DFT results

CaNaAs [P4/nmm] was studied in GGA-PBEsol (remark: doubtful: the cell is unstable against strain in DFT), where its elastic constant C11 equals 45.57 GPa, its elastic constant C12 equals 0.22 GPa, its elastic constant C13 equals 21.12 GPa, its elastic constant C33 equals 39.52 GPa and its elastic constant C44 equals -8.28 GPa.

NaNCS [R3m] was studied in GGA-PBEsol (remark: doubtful: the cell is unstable against strain in DFT), where its elastic constant C11 equals 20.12 GPa, its elastic constant C12 equals 13.46 GPa, its elastic constant C13 equals 15.85 GPa, its elastic constant C33 equals 59.72 GPa and its elastic constant C44 equals -4.29 GPa.

NiRu$_{7}$ [Im-3m] was studied in PET-OMat-S (machine-learned potential), where its elastic constant C11 equals 58.31 GPa, its elastic constant C12 equals 334.6 GPa and its elastic constant C44 equals 137.2 GPa.

In$_{2}$LiGe [Fm-3m] was studied in PET-MAD-S 1.6 (machine-learned potential), where its elastic constant C11 equals 32.94 GPa, its elastic constant C12 equals 49.44 GPa and its elastic constant C44 equals 10.40 GPa.

Heusler AlCu$_{2}$Zr [Fm-3m] was studied in EAM (force field), where its elastic constant C11 equals 86.94 GPa, its elastic constant C12 equals 97.86 GPa and its elastic constant C44 equals 45.05 GPa.